crystal, space group, functional, remark, result
Ti₃TaAl₂N₂, "P-3m1, #164", PET-MAD-S 1.6 (machine-learned potential), -, unit-cell volume 213.1 Å³; number of formula units Z 2
Yb₂BiTe, "R-3m, #166", PBEsol, doubtful, "unit-cell volume (hexagonal axes, 12 atoms) 361.3 Å³; volume per atom 30.10 Å³"
Cu₂HgSnTe₄, "Ama2, #40", BEEF-vdW, -, unit-cell volume 1030 Å³; number of atoms in the cell 32
Ti₃Ru₃AsP₂, "P-62c, #190", r2SCAN+rVV10, -, unit-cell volume 250.9 Å³; number of formula units Z 2
KZnAs, "P-6m2, #187", r2SCAN+rVV10, -, unit-cell volume 77.58 Å³; number of formula units Z 1
Pd₈Au₂Sn, "C2/m, #12", r2SCAN, -, unit-cell volume (22 atoms) 346.3 Å³; volume per atom 15.74 Å³
Mn₂Co₈AlIn₅, "P2/m, #10", PBEsol, -, unit-cell volume (16 atoms) 213.0 Å³
Ga₇PAs₄Sb₂, "R3m, #160", PET-MAD-S 1.6 (machine-learned potential), -, "unit-cell volume (hexagonal axes, Z = 3) 1013 Å³; volume per atom 24.12 Å³"
SnGe2S6, C2/c, PBEsol, -, unit-cell volume (36 atoms) 875.0 Å³
Cd₂ZrF₈·6H₂O, "C2/c, #15", r2SCAN+rVV10, -, unit-cell volume (Z = 4) 1088 Å³
C₁₆H₆AuCuF₁₀N₂, "P1, #1", r2SCAN+rVV10, -, unit-cell volume 404.3 Å³; number of formula units Z 1
SnO, "Fm-3m, #225", WC, -, unit-cell volume (Z = 4) 129.4 Å³
RbCuTe₃, "P2₁/c, #14", r2SCAN+rVV10, -, unit-cell volume (Z = 4) 679.8 Å³; volume per atom 33.99 Å³
Pb₂ZrTiO₆, "Amm2, #38", SevenNet-0 (machine-learned potential), -, unit-cell volume 289.6 Å³; number of atoms in the cell 20
BaO, "F-43m, #216", LDA, -, unit-cell volume (8 atoms) 194.7 Å³
MnO, Cmc21, HSE06, doubtful: it relaxed to a cell whose proportions differ from the given one's by over 8%, unit-cell volume 105.5 Å³; number of formula units Z 4
BaSrNi4, Immm, SG4, -, unit-cell volume 241.5 Å³; number of atoms in the cell 12; volume per atom 20.12 Å³
Ti₂IrRh₅, "I4/mmm, #139", optPBE-vdW, -, unit-cell volume 230.5 Å³; number of formula units Z 2; volume per atom 14.41 Å³
BaAuTeF, "P4₂/ncm, #138", r2SCAN+rVV10, -, unit-cell volume (16 atoms) 413.8 Å³
LuAg₄Ir₃(SO₄)₈, "C2/m, #12", HSE06, -, unit-cell volume (Z = 2) 1308 Å³
CsNiCl3-type CsCdBr₃, -, PBE+D3, -, unit-cell volume (10 atoms) 355.3 Å³; volume per atom 35.53 Å³
tetragonal La2CoO4, I4/mmm, SevenNet-l3i5 (machine-learned potential), -, unit-cell volume (Z = 2) 194.5 Å³
MoCu3RuNi3, Aem2, r2SCAN, -, unit-cell volume 383.2 Å³; number of atoms in the cell 32
Li₃PaS₄, "P2/c, #13", r2SCAN, -, unit-cell volume (16 atoms) 311.0 Å³
AuAgIn, "P4/nmm, #129", r2SCAN, -, unit-cell volume 116.0 Å³; number of atoms in the cell 6
α-NiS, P63/mmc, "r2SCAN, at 300 K with vibrations", -, unit-cell volume 56.92 Å³; number of formula units Z 2
Co6Ni5Te2, P4mm, r2SCAN, -, unit-cell volume (13 atoms) 170.3 Å³
C₁₇H₂₀ClN, "P2₁, #4", r2SCAN+rVV10, -, unit-cell volume (78 atoms) 730.9 Å³; volume per atom 9.370 Å³
Co2AlSi, Immm, HSE06, -, unit-cell volume 86.49 Å³; number of formula units Z 2; volume per atom 10.81 Å³
Ta₂PtSiGe, "I4/m, #87", N12, -, unit-cell volume 615.7 Å³; number of atoms in the cell 40; volume per atom 15.39 Å³
Ru4Al3Ga, Im-3m, LDA, -, unit-cell volume 207.2 Å³; number of formula units Z 2; volume per atom 12.95 Å³
Ge₂Si₂N₄SO, "Cm, #8", PBE, -, unit-cell volume 270.7 Å³; number of formula units Z 2